formula	space group	theory	result
orthorhombic CuC6N2H4SCl	Ima2, orthorhombic	r2SCAN+rVV10	exfoliation energy normalised by in-plane area 26.8 meV Å⁻²; energy cost per atom of exfoliating a layer 40 meV/atom; vacuum level difference between the two sides of the monolayer 3.35 eV; geometric thickness of one layer (without vdW radii) 6.19 Å
rhombohedral AgSb2Te4	R-3m, rhombohedral	r2SCAN+rVV10	exfoliation energy normalised by in-plane area 22.5 meV Å⁻²; monolayer ionization potential 4.903 eV; net sheet magnetisation of a free-standing layer 0 μB per nm²; theoretical E_g(monolayer) − E_g(bulk) 0.00 eV; vacuum potential step across an isolated monolayer 0.00 eV
tetragonal Ba-Ca-Pd compound BaCa3Pd	I4mm, tetragonal	r2SCAN+rVV10	exfoliation energy normalised by in-plane area 67.2 meV Å⁻²; energy cost per atom of exfoliating a layer 449 meV/atom; monolayer DOS at E_F 0.56 per eV per atom; vacuum level difference between the two sides of the monolayer 0.31 eV; geometric thickness of one layer (without vdW radii) 5.83 Å
MoO3	Pnma	r2SCAN+rVV10	exfoliation energy normalised by in-plane area 25.0 meV Å⁻²; energy cost per atom of exfoliating a layer 45 meV/atom; IE (monolayer) 8.85 eV; electron affinity of the monolayer 6.65 eV
La2GeAt2	P-3m1	r2SCAN+rVV10	exfoliation energy normalised by in-plane area 13.7 meV Å⁻²; energy cost per atom of exfoliating a layer 48 meV/atom; E_exf (lower-energy stacking) 14.2 meV Å⁻²
monoclinic palladium gold fluoride PdAu2F8	C2/m, monoclinic	r2SCAN+rVV10	exfoliation energy normalised by in-plane area 24.1 meV Å⁻²; energy cost per atom of exfoliating a layer 93 meV/atom; IE (monolayer) 7.74 eV
trigonal Hf2SeS3	P-3m1, trigonal	r2SCAN+rVV10	exfoliation energy normalised by in-plane area 17.9 meV Å⁻²; energy cost per atom of exfoliating a layer 69 meV/atom; IE (monolayer) 6.42 eV; electron affinity of the monolayer 5.18 eV
Sn3SbSe6	P21/m	r2SCAN+rVV10	exfoliation energy normalised by in-plane area 29.8 meV Å⁻²; energy cost per atom of exfoliating a layer 92 meV/atom; monolayer DOS at E_F 0.30 per eV per atom; energy overlap between the valence and conduction bands of a single layer 0.49 eV; single-layer work function Φ 4.58 eV
C2H8Li2N10O3	P-1	r2SCAN+rVV10	exfoliation energy normalised by in-plane area 33.4 meV Å⁻²; energy cost per atom of exfoliating a layer 51 meV/atom; exfoliation energy E_exf with the layer frozen at its bulk geometry 42.7 meV Å⁻²; IE (monolayer) 5.47 eV
tetragonal tantalum telluride Ta3Te2	I4/mmm, tetragonal	r2SCAN+rVV10	exfoliation energy normalised by in-plane area 29.6 meV Å⁻²; E_exf (no vdW term) 8.43 meV Å⁻²
rhombohedral Ba-La-Bi compound Ba2La2Bi3	R-3m, rhombohedral	r2SCAN+rVV10	exfoliation energy normalised by in-plane area 34.1 meV Å⁻²; E_exf (no vdW term) 27.5 meV Å⁻²
C2H6BaN4O5	P21/c	r2SCAN+rVV10	exfoliation energy normalised by in-plane area 33.9 meV Å⁻²; energy cost per atom of exfoliating a layer 54 meV/atom; exfoliation energy E_exf with the layer frozen at its bulk geometry 51.1 meV Å⁻²; IE (monolayer) 6.32 eV